First-principles data

Within r²SCAN, TaOsIr (P63/mmc) is found to have a ρ_calc of 20.34 g cm⁻³, a cohesive energy Ec of 8.16 eV atom⁻¹ and a DOS at the Fermi level of 0.72 per eV per atom. CuAl3As2Se2 (P-4m2) was studied in r²SCAN, where its average volume per atom equals 22.2 Å³ per atom. Within r²SCAN+rVV10, KNa5O3 (R-3m) is found to have an E_f of -1.33 eV atom⁻¹. Within r²SCAN, ScFeP (Pnma) is found to have a ρ_calc of 5.05 g cm⁻³, a cohesive energy Ec of 5.09 eV atom⁻¹ and a DOS at the Fermi level of 0.193 per eV per atom. Pb(VO)2(PO4)2 (P2_1/c) was studied in r²SCAN+U, where its E_f equals -2.41 eV atom⁻¹. RbIO3 (R3m) was studied in HSE06, where its net magnetic moment μ equals 0.00 μB per atom. Within r²SCAN+rVV10, a 2D form of α-SnO (P4/nmm) (1 layer) is found to have a cleavage energy Ecl of 0.50 J m-2. CrTiCl2F4 (C2/c) was studied in r²SCAN+U, where its current spin polarization P (maximized over direction) equals 0.0 %, its max. AM spin splitting equals 0.00 eV and its mean altermagnetic band splitting equals 0.000 eV.